DFT results

- Hf2Co2SiGe3 in Amm2: PET-OMat-S (machine-learned potential) unit cell volume 250.0 Å³, number of atoms in the cell 16
- Au4InP10 in R3m: r²SCAN unit cell volume (hexagonal axes, 45 atoms) 872.1 Å³
- LaCe3Co2Ni2N2 in Fmmm: SevenNet-l3i5 (machine-learned potential) unit cell volume 712.2 Å³, number of atoms in the cell 40
- ScPd6Cu in P4/mmm: r²SCAN unit cell volume 119.6 Å³, number of atoms in the cell 8
- VWGe in P4/nmm: PET-OMat-S (machine-learned potential) unit cell volume (Z = 2) 93.63 Å³
- grattarolaite (Fe3PO7) in R3m: MACE-MPA-0 (machine-learned potential) (remark: not the ground state) unit cell volume (hexagonal axes, Z = 3) 407.2 Å³, volume per atom 12.34 Å³
- Ba4Hg2BiAsSb2 in Pm: r²SCAN unit cell volume 370.2 Å³, number of formula units Z 1
- thallous iodide in Fm-3m: PBE unit cell volume (8 atoms) 361.2 Å³
- ScTaS6 in Pm: r2SCAN+D3(BJ) unit cell volume (Z = 1) 155.4 Å³, volume per atom 19.43 Å³
- CdLu3N in Pm-3m: HSE06 unit cell volume 103.9 Å³, number of atoms in the cell 5, volume per atom 20.79 Å³
- VRhIn in P4/nmm: r²SCAN unit cell volume (6 atoms) 98.51 Å³
- W2CrSi2C5 in P3m1: HSE12 (remark: doubtful) unit cell volume (10 atoms) 115.2 Å³
- hexagonal cadmium(II) telluride: Stillinger-Weber (force field) unit cell volume 135.9 Å³, number of formula units Z 2
- GaPOTeSe2 in P1: TM unit cell volume 148.0 Å³, number of atoms in the cell 6
- Ta3Mo3Al2C4 in P3m1: PBEsol unit cell volume (Z = 1) 152.0 Å³
- samarium orthoaluminate in Pnma: HSE06 unit cell volume (Z = 4) 208.4 Å³
- Ti6MnGe in R-3m: r²SCAN unit cell volume (hexagonal axes) 389.8 Å³, number of formula units Z 3
- Mg3Cu6Al2Ga in C2/m: r²SCAN unit cell volume 332.1 Å³, number of atoms in the cell 24
- KNaMn2O4 in C2/m: r2SCAN+rVV10 unit cell volume 197.8 Å³, number of formula units Z 2
- NiRhP6 in C2/m: r²SCAN unit cell volume 497.6 Å³, number of atoms in the cell 32
- Rb2TiI2Cl4 in I4/mmm: r2SCAN+rVV10 unit cell volume 569.2 Å³, number of atoms in the cell 18
- Cd2ZnSeTe2 in I-4m2: HISS unit cell volume (Z = 2) 365.9 Å³
- Sc3Se4 in C2/m: r2SCAN+rVV10 unit cell volume (Z = 2) 315.8 Å³
- CsMnAu4 in P-6m2: r²SCAN unit cell volume (6 atoms) 145.4 Å³
- Sc4In3N7 in Cm: PET-OMat-S (machine-learned potential) unit cell volume (Z = 2) 341.2 Å³
- CaMg3Nb2N6 in P1: MS1 unit cell volume 158.2 Å³, number of atoms in the cell 12, volume per atom 13.18 Å³
- CaPbTe2 in P4/mmm: r²SCAN unit cell volume 135.8 Å³, number of atoms in the cell 4
- RhPdZnAl in P4mm: PBEsol unit cell volume (4 atoms) 53.81 Å³, volume per atom 13.45 Å³
- TiCr2Ir3 in P2/c: r²SCAN unit cell volume 337.2 Å³, number of formula units Z 4, volume per atom 14.05 Å³
- alpha-magnesium dihydride in P4_2/mnm: WC unit cell volume (6 atoms) 60.06 Å³
- Zn2SSe in P-4m2: MS2 unit cell volume 83.67 Å³, number of formula units Z 1, volume per atom 20.92 Å³
- ZnFeInO4 in P4_122: r2SCAN+U unit cell volume 327.9 Å³, number of formula units Z 4